First-principles data

r²SCAN predicts that ThSbTe [P4/nmm] has a cell volume of 181.7 Å³ and a number of formula units Z of 2.